Computed values

[HSE06 hybrid DFT] alpha-alumina, Ca atom occupying an Al lattice site paired with Cu in an interstitial position (remark: the host may rearrange around Ca_Al–Cu_i(-2)): total magnetic moment in charge state -2 = 0 Bohr magnetons
[HSE06 hybrid DFT] 2H-molybdenum disulfide [P63/mmc], O atom occupying a S lattice site paired with a Ti atom occupying a Mo lattice site: total magnetic moment in charge state 0 = 0 Bohr magnetons, total magnetic moment in charge state -1 = 1 Bohr magnetons, total magnetic moment in charge state -2 = 0 Bohr magnetons